Calculations on Pb4Te4SeS (P2/m, monoclinic) with r²SCAN+rVV10 yield a cell volume V of 310.0 Å³, a number of atoms in the cell of 10 and a volume per atom of 31.00 Å³.